Within r²SCAN, the 99Ru Mössbauer parameters of tetragonal Ru2RhPt (space group P4mm) is found to have an average isomer shift relative to Ru metal of -0.03 mm/s.

Within r²SCAN, the 99Ru Mössbauer spectrum of Sc5Ru4In (space group P4/mmm) is found to have an average isomer shift relative to Ru metal of -0.11 mm/s.

The 99Ru Mössbauer spectrum of Cr2Ru5Ir (space group Amm2) was studied in r²SCAN, where its average isomer shift relative to Ru metal equals 0.02 mm/s.